## a-O0.5714In0.1429Ga0.1429Zn0.1429, tungsten incorporated on the gallium site
DFT-HSE06 results
remark: this method missed its lab check; a learned potential made the glass; only 3 of 6 sites gave a value
standard deviation over sites of the vertical level above valence band (charge +1 to +2): 0.67 eV